DFT results

Task: estimate the r2SCAN result for Zr2Pt9Au [P4/mmm, no. 123].
Answer: D(E_F) 0.64 per eV per atom

Q: What does r2SCAN give for Ni4Cu3In [Pmma, no. 51]?
A: The D(E_F) is 0.59 per eV per atom.

Task: estimate the r2SCAN result for MgRu2Ga2 [P4/mbm, no. 127].
Answer: D(E_F) 0.17 per eV per atom

Task: estimate the r2SCAN result for Cu2MnSb [P4/mmm].
Answer: D(E_F) 0.42 per eV per atom

Task: estimate the r2SCAN result for MnCo3 [P-6m2, no. 187].
Answer: D(E_F) 0.82 per eV per atom

Q: What does r2SCAN give for W5Mo3 [P4/mmm, no. 123]?
A: The D(E_F) is 0.45 per eV per atom.

Q: What does r2SCAN give for Ni3Pd2Pt3 [Pmmm, no. 47]?
A: The D(E_F) is 1.20 per eV per atom.

Q: What does r2SCAN give for Pt7Ga [Fm-3m, no. 225]?
A: The D(E_F) is 1.25 per eV per atom.

Task: estimate the r2SCAN result for Ag4CuSn3Se8 [C2/m, no. 12].
Answer: D(E_F) 0.28 per eV per atom

Q: What does r2SCAN give for Mg4RhPt3 [I4/mmm]?
A: The D(E_F) is 0.18 per eV per atom.

Task: estimate the r2SCAN result for Mg6ZnAl2 [P-62m, no. 189].
Answer: D(E_F) 0.45 per eV per atom

Q: What does r2SCAN give for In12Ga7Sn [R-3, no. 148]?
A: The D(E_F) is 0.43 per eV per atom.

Q: What does r2SCAN give for Gd2Zn17 [R-3m, no. 166]?
A: The D(E_F) is 0.21 per eV per atom.

Task: estimate the r2SCAN result for Sr2Rh12P7 [P-3, no. 147].
Answer: D(E_F) 0.62 per eV per atom

Q: What does r2SCAN give for CaY2Ag6 [P6/mmm, no. 191]?
A: The D(E_F) is 0.59 per eV per atom.

Task: estimate the r2SCAN result for Sc3CuGa3 [C2/m, no. 12].
Answer: D(E_F) 0.63 per eV per atom

Task: estimate the r2SCAN result for Sr4CaTa3O12 [Im-3m, no. 229].
Answer: D(E_F) 0.25 per eV per atom

Task: estimate the r2SCAN result for Nb6VZn [I4/mmm, no. 139].
Answer: D(E_F) 1.03 per eV per atom

Q: What does r2SCAN give for MgZr5P6 [C2/m]?
A: The D(E_F) is 0.34 per eV per atom.

Task: estimate the r2SCAN result for La2Au3Al [Fmmm, no. 69].
Answer: D(E_F) 0.77 per eV per atom

Q: What does r2SCAN give for CaLa4N4 [I4/m]?
A: The D(E_F) is 0.26 per eV per atom.

Q: What does r2SCAN give for BaAg2Sn2 [I4/mmm]?
A: The D(E_F) is 0.35 per eV per atom.

Q: What does r2SCAN give for Sr2PdAuP2 [P-6m2]?
A: The D(E_F) is 0.18 per eV per atom.

Q: What does r2SCAN+rVV10 give for TiTeS [P2_1/m, no. 11]?
A: The D(E_F) is 0.23 per eV per atom.

Q: What does r2SCAN give for Sr3Ag3Al2 [Pnma, no. 62]?
A: The D(E_F) is 0.56 per eV per atom.

Task: estimate the r2SCAN result for La2AuZn5 [Cmcm].
Answer: D(E_F) 0.61 per eV per atom

Task: estimate the r2SCAN result for Nb4VSi3 [I4/mcm].
Answer: D(E_F) 0.41 per eV per atom

Q: What does r2SCAN give for ZrPtSi2 [Cmcm, no. 63]?
A: The D(E_F) is 0.16 per eV per atom.

Task: estimate the r2SCAN result for Ca2NiPt3Ga4 [P-4m2, no. 115].
Answer: D(E_F) 0.45 per eV per atom

Task: estimate the r2SCAN result for hcp Ho [P63/mmc].
Answer: D(E_F) 0.85 per eV per atom

Q: What does r2SCAN give for MgTiPt [P-3m1, no. 164]?
A: The D(E_F) is 0.55 per eV per atom.

Task: estimate the r2SCAN result for ThPt2B2C [I4/mmm].
Answer: D(E_F) 0.43 per eV per atom